[r2SCAN] IrCoSr3O6 in R-3c: heat of formation = -2.19 eV/atom
[r2SCAN] ZnPdRhZr in I-4m2: heat of formation = -0.76 eV/atom
[r2SCAN] Ag2HF3 in P-1: heat of formation = -1.31 eV/atom
[PBEsol] HfNb2N in P4/nmm: heat of formation = -0.89 eV/atom
[r2SCAN] Ag2Y7NaSi6As4 in R3m: heat of formation = -0.98 eV/atom
[r2SCAN] Ag2RhMg3 in P-3m1: heat of formation = -0.31 eV/atom
[r²SCAN+rVV10] KLiNp2Te4 in Cmcm: heat of formation = -1.35 eV/atom
[r²SCAN+D4] alpha-HIO3: heat of formation = -0.51 eV/atom [measured: formation enthalpy = -230.1 kJ/mol (single crystal, 298 K)]
[r2SCAN] YPtIn in P-62m: heat of formation = -1.13 eV/atom
[r2SCAN] Zn3PtZr in P2_1/m: heat of formation = -0.50 eV/atom
[r²SCAN+U] V6SrO11 in Cmcm: heat of formation = -2.64 eV/atom
[PBEsol] Zn2BeHgS4 in R3m: heat of formation = -0.65 eV/atom
[r²SCAN+U] PuCoO4 in Cmmm: heat of formation = -2.15 eV/atom
[r2SCAN] Zr2AmLaO7 in Imma: heat of formation = -3.67 eV/atom
[r²SCAN0] o-Fe7C3 in Pnma (remark: it relaxed far from the starting structure): heat of formation = 0.35 eV/atom
[r²SCAN+U] Ni3OF5 in P1: heat of formation = -1.99 eV/atom
[MS-B86bl] PdTi in P4/nmm: heat of formation = -0.56 eV/atom
[r²SCAN+U] Cu3Y2TlO6 in C2/m: heat of formation = -2.01 eV/atom
[r²SCAN+rVV10] N2H8NbCl6 in Fm-3m: heat of formation = -0.99 eV/atom
[PBEsol+SOC] ordered Sn2SiTe0.5Se0.5 in P-6m2 (remark: doubtful: it includes the strain energy of another functional's geometry): heat of formation = -0.01 eV/atom
[BEEF-vdW] TaO in I-4m2: heat of formation = -1.33 eV/atom
[SevenNet-l3i5 (machine-learned potential)] AgSbO2 in R-3m: heat of formation = -0.32 eV/atom
[PBEsol] TaScMg2O6 in R3: heat of formation = -3.10 eV/atom
[r²SCAN+U+rVV10] Fe2MgCl8 in C2/m: heat of formation = -1.29 eV/atom